Simulation summary

Within r²SCAN, BaMnGa2Ge (barium manganese gallium germanide) [#123] is found to have a Néel temperature of 971 K, a magnetic ordering temperature in the mean-field approximation of 1320 K, a Weiss temperature θ_W of -1070 K and a bandwidth of spin-wave excitations of 376 meV.
VH2 (vanadium dihydride) [#139] was studied in r²SCAN (remark: The state that began with all its spins parallel has lost its moments, and lies 139 meV per spin above this order in r2SCAN, which is far more than parallel spins do in the model. So its spins don't follow the model, and none of these values can be relied on), where its Néel temperature equals 937 K, its magnetic ordering temperature in the mean-field approximation equals 1110 K and its bandwidth of spin-wave excitations equals 501 meV.
TiVO4 (titanium vanadium oxide) [#65] was studied in r²SCAN+U, where its Néel temperature equals 10 K, its magnetic ordering temperature in the mean-field approximation equals 42 K and its Weiss temperature θ_W equals 31 K.
V2IBr3 [#12] was studied in r²SCAN+U+rVV10, where its Néel temperature equals 25 K, its magnetic ordering temperature in the mean-field approximation equals 67 K and its Weiss temperature θ_W equals -95 K.
CuZn2WO6 [P21/c] was studied in r²SCAN+U, where its Néel temperature equals 15 K, its magnetic ordering temperature in the mean-field approximation equals 32 K, its Weiss temperature θ_W equals -26 K, its bandwidth of spin-wave excitations equals 18 meV, its maximum magnon velocity v_max equals 11 km/s and its lowest magnon velocity equals 0.20 km/s.
Within r²SCAN+U, V4O7F5 [P1] is found to have a Néel temperature of 1.7 K, a magnetic ordering temperature in the mean-field approximation of 8.5 K, a Weiss temperature θ_W of -7.4 K, a bandwidth of spin-wave excitations of 4.7 meV and a maximum magnon velocity v_max of 3.2 km/s.
Fe(TeO3)F [#14] was studied in r²SCAN+U, where its Néel temperature equals 35 K, its magnetic ordering temperature in the mean-field approximation equals 68 K, its Weiss temperature θ_W equals -112 K, its bandwidth of spin-wave excitations equals 9.2 meV, its maximum magnon velocity v_max equals 3.5 km/s and its lowest magnon velocity equals 0.97 km/s.
RhRuTaO6 (rhodium ruthenium tantalum oxide) [#102] was studied in r²SCAN, where its Néel temperature equals 71 K, its magnetic ordering temperature in the mean-field approximation equals 106 K, its Weiss temperature θ_W equals -155 K, its bandwidth of spin-wave excitations equals 35 meV and its maximum magnon velocity v_max equals 16 km/s.
Ba3Cr2ZrO9 (barium chromium zirconium oxide) [#5] was studied in r²SCAN+U, where its Néel temperature equals 60 K, its magnetic ordering temperature in the mean-field approximation equals 116 K, its Weiss temperature θ_W equals 23 K, its bandwidth of spin-wave excitations equals 52 meV, its maximum magnon velocity v_max equals 9.5 km/s and its lowest magnon velocity equals 3.3 km/s.
MnSO3 (manganese(II) sulfite) [#14] was studied in r²SCAN+U, where its Néel temperature equals 14 K, its magnetic ordering temperature in the mean-field approximation equals 26 K, its Weiss temperature θ_W equals -44 K, its bandwidth of spin-wave excitations equals 3.5 meV, its maximum magnon velocity v_max equals 1.3 km/s and its lowest magnon velocity equals 0.48 km/s.
Within r²SCAN, Ag2V2O7 [Fdd2] is found to have a Néel temperature of 90 K, a magnetic ordering temperature in the mean-field approximation of 121 K, a Weiss temperature θ_W of -83 K, a maximum magnon velocity v_max of 34 km/s and a lowest magnon velocity of 23 km/s.
AgMg(SO4)2 [#14] was studied in r²SCAN, where its Néel temperature equals 31 K, its magnetic ordering temperature in the mean-field approximation equals 74 K, its Weiss temperature θ_W equals -74 K, its bandwidth of spin-wave excitations equals 38 meV and its maximum magnon velocity v_max equals 25 km/s.